TaCrCo (#74) by r²SCAN => states at Fermi level with spin-orbit coupling 0.93 per eV per atom, cohesive energy with spin-orbit coupling 5.24 eV/atom
Ag<sub>2</sub>Zr(SeO<sub>3</sub>)<sub>2</sub>F<sub>2</sub> (#64), Zr vacancy (VZr), chemical potentials set by the host's decomposition products by r2SCAN with HSE06 band edges => formation energy with Fermi level at valence band top (charge -3) 8.12 eV, formation energy with Fermi level at valence band top (charge -4) 10.71 eV